Simulation summary

Compound; Symmetry; Theory; Result
Rb₂Be₃Se₄; Ibam; r2SCAN; "principal component of the electric field gradient at the rubidium site -2.95 ×10²¹ V/m²; ηQ(Rb) 0.43; unsigned quadrupole coupling constant (QCC) of Rb 9.53 MHz; position of the highest-frequency peak in the rubidium NQR spectrum 4.91 MHz; principal component of the electric field gradient at the selenium site -7.35 ×10²¹ V/m²; ηQ(Se) 0.81"
Ti₅NbIn₄; P4/mmm; r2SCAN; "principal component of the electric field gradient at the niobium site 7.30 ×10²¹ V/m²; ηQ(Nb) 0.00; unsigned quadrupole coupling constant (QCC) of Nb 56.5 MHz; position of the highest-frequency peak in the niobium NQR spectrum 9.42 MHz"
Tl2HgSnS4; I-42m; r²SCAN+rVV10; "principal component of the electric field gradient at the thallium site -6.53 ×10²¹ V/m²; principal component of the electric field gradient at the tin site -3.55 ×10²¹ V/m²; ηQ(Sn) 0.00; principal component of the electric field gradient at the sulfur site 10.1 ×10²¹ V/m²; ηQ(S) 0.93"
Ba₂CaO₂F₂; I4/mmm; r2SCAN; "principal component of the electric field gradient at the fluorine site -0.86 ×10²¹ V/m²; ηQ(F) 0.00"
Ca6RhCu2; P21/c; r2SCAN; "principal component of the electric field gradient at the rhodium site 2.22 ×10²¹ V/m²; ηQ(Rh) 0.20; principal component of the electric field gradient at the copper site 1.58 ×10²¹ V/m²; ηQ(Cu) 0.92; unsigned quadrupole coupling constant (QCC) of Cu 8.41 MHz; position of the highest-frequency peak in the copper NQR spectrum 4.76 MHz"
TlAlCr₂O₈; C2/m; r2SCAN; "principal component of the electric field gradient at the thallium site -9.34 ×10²¹ V/m²; ηQ(Tl) 0.07; principal component of the electric field gradient at the aluminum site 0.22 ×10²¹ V/m²; ηQ(Al) 0.48; unsigned quadrupole coupling constant (QCC) of Al 0.778 MHz; position of the highest-frequency peak in the aluminum NQR spectrum 0.224 MHz"
LaMgMnSi₂; I4̄m2; r2SCAN; "principal component of the electric field gradient at the silicon site 2.93 ×10²¹ V/m²; ηQ(Si) 0.10"
La₂CuMnSe₅; Cmc2₁; r2SCAN; "principal component of the electric field gradient at the copper site 2.24 ×10²¹ V/m²; ηQ(Cu) 0.00; unsigned quadrupole coupling constant (QCC) of Cu 11.9 MHz; position of the highest-frequency peak in the copper NQR spectrum 5.95 MHz; principal component of the electric field gradient at the manganese site -2.01 ×10²¹ V/m²; ηQ(Mn) 0.44"
Ta₂OsB₂; P4/mnc; r2SCAN; "principal component of the electric field gradient at the tantalum site -10.9 ×10²¹ V/m²; unsigned quadrupole coupling constant (QCC) of Ta 832 MHz; position of the highest-frequency peak in the tantalum NQR spectrum 171 MHz; principal component of the electric field gradient at the boron site -0.35 ×10²¹ V/m²"
NiPd3Ga4; R3; r2SCAN; "principal component of the electric field gradient at the nickel site 0.45 ×10²¹ V/m²; ηQ(Ni) 0.00; unsigned quadrupole coupling constant (QCC) of Ni 1.75 MHz; position of the highest-frequency peak in the nickel NQR spectrum 0.877 MHz; principal component of the electric field gradient at the palladium site 0.95 ×10²¹ V/m²; ηQ(Pd) 0.71"
MgPdInSn; P3m1; r2SCAN; "principal component of the electric field gradient at the magnesium site 1.93 ×10²¹ V/m²; ηQ(Mg) 0.00; unsigned quadrupole coupling constant (QCC) of Mg 9.30 MHz; position of the highest-frequency peak in the magnesium NQR spectrum 2.79 MHz; principal component of the electric field gradient at the palladium site -1.72 ×10²¹ V/m²; ηQ(Pd) 0.00"
Nb3Rh2Pd; P4/mmm; r2SCAN; "principal component of the electric field gradient at the rhodium site 2.76 ×10²¹ V/m²; ηQ(Rh) 0.00; principal component of the electric field gradient at the palladium site -1.41 ×10²¹ V/m²; ηQ(Pd) 0.00; unsigned quadrupole coupling constant (QCC) of Pd 22.5 MHz; position of the highest-frequency peak in the palladium NQR spectrum 6.76 MHz"
MgGa3Al2; Cmmm; r2SCAN; "principal component of the electric field gradient at the magnesium site -0.14 ×10²¹ V/m²; ηQ(Mg) 0.92; unsigned quadrupole coupling constant (QCC) of Mg 0.687 MHz; position of the highest-frequency peak in the magnesium NQR spectrum 0.184 MHz; principal component of the electric field gradient at the aluminum site -0.29 ×10²¹ V/m²; ηQ(Al) 0.97"
SrGeIrO₅; C2/c; r2SCAN; "principal component of the electric field gradient at the strontium site 10.4 ×10²¹ V/m²; ηQ(Sr) 0.06; unsigned quadrupole coupling constant (QCC) of Sr 77.0 MHz; position of the highest-frequency peak in the strontium NQR spectrum 12.8 MHz; principal component of the electric field gradient at the germanium site 2.22 ×10²¹ V/m²; ηQ(Ge) 0.26"
Sc₂NiPt₃; Cmmm; r2SCAN; "principal component of the electric field gradient at the scandium site -1.70 ×10²¹ V/m²; ηQ(Sc) 0.10; unsigned quadrupole coupling constant (QCC) of Sc 9.05 MHz; position of the highest-frequency peak in the scandium NQR spectrum 1.94 MHz; principal component of the electric field gradient at the nickel site -1.33 ×10²¹ V/m²; ηQ(Ni) 0.72"
ordered Cd₀.₅Zn₀.₅O; I4̄2d; r2SCAN; "principal component of the electric field gradient at the cadmium site 4.53 ×10²¹ V/m²; ηQ(Cd) 0.00; principal component of the electric field gradient at the zinc site -0.68 ×10²¹ V/m²; ηQ(Zn) 0.00; unsigned quadrupole coupling constant (QCC) of Zn 2.00 MHz; position of the highest-frequency peak in the zinc NQR spectrum 0.599 MHz"